First-principles data

crystal & space group & theory & effective hole mass parallel to the ab plane [m_0] \\
\hline
hexagonal Ag1 Cr2 Cu1 O4 & P$\bar{6}$m2 & r2SCAN+U & 2.2 \\